Task: estimate the DFT-PBEsol result for CsCl-type cobalt aluminide.
Answer: unit cell volume 22.60 Å³ and number of formula units Z 1

Q: What does DFT-r2SCAN give for α′-CoFe?
A: The unit cell volume (2 atoms) is 22.83 Å³.

Task: estimate the DFT-r2SCAN result for GdRhIn2 (Cmcm, no. 63).
Answer: cell volume V 349.9 Å³ and number of atoms in the cell 16

Q: What does DFT-PBEsol give for B2 MgAg?
A: The volume of the conventional unit cell is 35.36 Å³, the number of atoms in the cell is 2 and the volume per atom is 17.68 Å³.